{"compound": "H2KNaO2", "space_group": "I4/mcm", "method": "r2SCAN", "net magnetic moment [μB/formula unit]": 0.00}
{"compound": "double perovskite Ca2CoO6Re", "method": "r²SCAN+U", "magnetic moment [μB/formula unit]": 2.0}
{"compound": "CsTi2OTe2", "space_group": "P4/mmm", "method": "r²SCAN+rVV10", "magnetic moment per formula unit [μB]": 0.00}
{"compound": "GaInTiY", "space_group": "F-43m", "method": "r2SCAN", "remark": "not the ground state", "magnetic moment [μB per formula unit]": 1.8}
{"compound": "NbPtSn", "space_group": "P6_3/mmc", "method": "LDA", "magnetic moment [μB/formula unit]": 0.00}
{"compound": "Cl6CrTi", "space_group": "C2", "method": "rev-vdW-DF2", "remark": "another spin order may be lower", "net magnetic moment [μB per formula unit]": 4.0}
{"compound": "Gd2Cr3O12", "space_group": "C2/c", "method": "r2SCAN", "remark": "the magnetic order is undecided", "total magnetic moment [μB/formula unit]": 0.00}
{"compound": "HgLiTe2Tl", "space_group": "I-4m2", "method": "r2SCAN", "net magnetic moment [μB/formula unit]": 0.00}
{"compound": "NbRuS4", "space_group": "P1", "method": "r²SCAN+rVV10", "remark": "the magnetic order is undecided", "magnetic moment [μB per formula unit]": 0.08}
{"compound": "AsRb3", "space_group": "P6_3/mmc", "method": "r2SCAN", "net magnetic moment [μB/formula unit]": 0.00}
{"compound": "LaNa3Sb2", "space_group": "I-42d", "method": "r²SCAN+rVV10", "magnetic moment [μB/formula unit]": 0.00}
{"compound": "Rh6TiV", "space_group": "Fm-3m", "method": "r2SCAN", "total spin moment per formula unit [μB]": 0.00}
{"compound": "Ca2LuNO2", "space_group": "I4/mmm", "method": "r2SCAN", "magnetic moment [μB/formula unit]": 0.00}
{"compound": "FLaO3Ti", "space_group": "Pnma", "method": "r2SCAN", "total magnetic moment [μB per formula unit]": 0.00}
{"compound": "CdMg3Te4", "space_group": "P-43m", "method": "r²SCANh", "net magnetic moment [μB per formula unit]": 0.00}
{"compound": "Pt2WO5", "space_group": "Pm", "method": "r2SCAN", "remark": "the magnetic order is undecided", "magnetic moment [μB per formula unit]": 0.1}
{"compound": "Fe2NNiPt", "space_group": "P4/mmm", "method": "r2SCAN", "total magnetic moment [μB per formula unit]": 6.62}
{"compound": "NNaZn", "space_group": "P4/nmm", "method": "r2SCAN", "magnetic moment [μB per formula unit]": 0.00}
{"compound": "CrFeO4", "space_group": "I-4m2", "method": "r²SCAN+U", "remark": "the magnetic order is undecided", "magnetic moment [μB per formula unit]": 4.00}
{"compound": "CrO4Pd", "space_group": "Cmmm", "method": "r2SCAN", "remark": "other calculations of this phase find no net moment", "magnetic moment per formula unit [μB]": 1.99}
{"compound": "CdMg3S4", "space_group": "Pmn2_1", "method": "HSE06", "net magnetic moment [μB per formula unit]": 0.00}
{"compound": "Fe3Pd", "space_group": "P6_3/mmc", "method": "r2SCAN", "net magnetic moment [μB/formula unit]": 9.30}
{"compound": "CoNiPtRu", "space_group": "Pmm2", "method": "PBEsol", "remark": "doubtful; another spin order may be lower", "magnetic moment [μB per formula unit]": 1.21}
{"compound": "RuSbTa", "space_group": "F-43m", "method": "r²SCAN+rVV10", "total magnetic moment [μB per formula unit]": 0.00}